DFT results

Crystal & Symmetry & System & experiment & Method & Computed band gap [eV] \\
\hline
Li$_{2}$UNbO$_{6}$ & P2$_{1}$/c, no. 14 & - & - & HSE06 & 3.3 \\
GeB$_{2}$Se$_{5}$ & P$\bar{4}$m2, no. 115 & - & - & r2SCAN+rVV10 & 0.2 \\
Mg$_{2}$AlNbO$_{6}$ & Fm$\bar{3}$m, no. 225 & - & - & DD-RSH-CAM & 4.0 \\
Mg$_{2}$Cu & P6$_{3}$/mmc, no. 194 & at the lattice parameters of Mg$_{2}$Pd & unstrained Mg2Cu (Fddd): band gap 0 eV (metallic, no gap) & PBEsol & 0.0 \\
CsSnI2Cl & Cm & - & - & HSE06 & 0.7 \\
Ca$_{2}$MgSn$_{2}$ & P4/mbm, no. 127 & - & - & r2SCAN & 0.0 \\
RbFeSe2 & C2/c & - & - & LDA & 0.2 \\
Sr$_{2}$CaO$_{3}$ & P$\bar{3}$m1, no. 164 & under biaxial strain of -0.5% in the (0001) plane & - & rSCAN & 3.8 \\
Mn$_{2}$SnS$_{4}$ & Fd$\bar{3}$m, no. 227 & - & - & HSE06 & 0.6 \\
Ag3MgF7 & C2/m & - & - & HSE06 & 1.6 \\
Mn$_{4}$PdNi & Amm2, no. 38 & - & - & TASK & 0.0 \\
AgTa(PO$_{4}$)$_{2}$ & C2/m, no. 12 & - & - & GW (G0W0 from r2SCAN) & 5.2 \\